r2SCAN with HSE06 band edges gives a strontium vacancy in Sr2In2O5 (space group C2/m, monoclinic) (remark: further charges may be stable) a zero-phonon energy for electron capture at a centre of charge -1 of 1.78 eV, an E_rel (e⁻ capture at q = -1) of 0.94 eV, an avg. phonon energy (e⁻ capture at q = -1) of 45 meV, a lower bound on the Huang–Rhys factor S for electron capture in charge state -1 of 21.0, a classical electron capture barrier for charge state -1 of 0.18 eV and a photoluminescence peak energy for radiative recombination of a conduction-band electron with the defect in charge state -1 of 0.83 eV.